According to hybrid DFT (HSE06), Y2C3N6 (C2/m) has a cell volume of 280.0 Å³, a number of formula units Z of 2 and a volume per atom of 12.73 Å³. At the PET-OMAD-S+D3(BJ) (machine-learned potential) level, LiHf2N3 (P-3m1) shows a cell volume of 65.49 Å³ and a number of formula units Z of 1.